Computed values

ZnPb3 (I4/mmm, No. 139) | MACE-MPA-0 (machine-learned potential) | conventional cell volume 228.5 Å³ | number of atoms in the cell 8
V2WO7 (P21/c, No. 14) | r2SCAN+U | cell volume V 425.2 Å³ | number of atoms in the cell 40 | volume per atom 10.63 Å³
Sc4ZrAg (P4/mmm, No. 123) | HSE06 | volume of the conventional unit cell (6 atoms) 140.8 Å³
Cs2IF (P4/mmm, No. 123) | r2SCAN | unit cell volume (Z = 1) 192.5 Å³ | volume per atom 48.12 Å³